Calculated properties

According to PBE, Li4O6SbY (C2, no. 5) has a cell volume (24 atoms) of 258.5 Å³.
According to PBEsol, Ga4Pd3Pt (R3, no. 146) has a cell volume (hexagonal axes, 24 atoms) of 349.8 Å³ and a volume per atom of 14.58 Å³.
At the bond-order (force field) level, Cd2ZnTe3 (Imm2) shows a cell volume of 380.0 Å³, a number of atoms in the cell of 12 and a volume per atom of 31.67 Å³.
At the LDA level, Mg2ScPd2 (C2/m) shows a cell volume (10 atoms) of 167.0 Å³.
At the PBE+D4 level, rock-salt RbI (Fm-3m) shows a cell volume of 403.1 Å³ and a number of formula units Z of 4.
At the rSCAN level, AlMg3 (Pm-3m, no. 221) shows a cell volume of 82.84 Å³, a number of formula units Z of 1 and a volume per atom of 20.71 Å³.
According to SCAN, As3Ga4P (P-43m, no. 215) has a cell volume of 176.3 Å³, a number of formula units Z of 1 and a volume per atom of 22.04 Å³.
According to r2SCAN, CuLi2Mn3P3 (Imm2, no. 44) has a cell volume (18 atoms) of 280.4 Å³ and a volume per atom of 15.58 Å³.